Calculated properties

At the PBEsol level, CoTi2O4 (cobalt titanium oxide) (Fd-3m) (remark: doubtful) shows a unit cell volume (56 atoms) of 585.7 Å³ and a volume per atom of 10.46 Å³.
At the r²SCAN+rVV10 level, ZrP2Se7 (Fddd) shows a unit cell volume of 4406 Å³, a number of formula units Z of 16 and a volume per atom of 27.54 Å³.
According to PBEsol0, BeCu2GeTe4 (I-4) has a unit cell volume of 397.2 Å³ and a number of atoms in the cell of 16.
At the r²SCAN level, Ra4BaO5 (P63/mmc) shows a unit cell volume (20 atoms) of 459.0 Å³ and a volume per atom of 22.95 Å³.
At the GFN1-xTB (tight binding) level, TiC (titanium carbide) (P6_3mc) shows a unit cell volume (12 atoms) of 127.2 Å³ and a volume per atom of 10.60 Å³.
At the r²SCAN level, TiMoNiSi3 (titanium molybdenum nickel silicide) (Amm2) shows a unit cell volume (Z = 2) of 163.4 Å³ and a volume per atom of 13.62 Å³.
At the PBE level, Ba2MnCoO6 (barium manganese cobalt oxide) (P4/mmm) shows a unit cell volume (10 atoms) of 124.3 Å³ and a volume per atom of 12.43 Å³.
At the OFR2 level, SrNi2As2 (strontium nickel arsenide) (I4/mmm) shows a unit cell volume of 176.0 Å³, a number of atoms in the cell of 10 and a volume per atom of 17.60 Å³.
According to r²SCAN, ScGa2Al4P7 (scandium gallium aluminum phosphide) (Imm2) has a unit cell volume of 593.2 Å³ and a number of atoms in the cell of 28.
At the LDA level, AlB5P6 (Amm2) shows a unit cell volume of 395.4 Å³ and a number of atoms in the cell of 24.
According to PBEsol, Hf3GeO8 (Cmmm) has a unit cell volume of 281.0 Å³ and a number of atoms in the cell of 24.
At the PBE level, intermetallic VRe3 (Cmmm) shows a unit cell volume (Z = 2) of 116.3 Å³.
At the r²SCAN level, intermetallic ZrRhGa (Pnma) shows a unit cell volume (Z = 4) of 203.8 Å³ and a volume per atom of 16.98 Å³.
At the r²SCAN level, intermetallic Sc3Pd (Immm) shows a unit cell volume of 168.8 Å³, a number of atoms in the cell of 8 and a volume per atom of 21.10 Å³.
At the rev-vdW-DF2 level, GeGa3SbSe7 (P3m1) shows a unit cell volume of 285.0 Å³ and a number of atoms in the cell of 12.
According to PBE, LaCu2Si2 (lanthanum copper silicide) (I4/mmm) has a unit cell volume (10 atoms) of 172.3 Å³.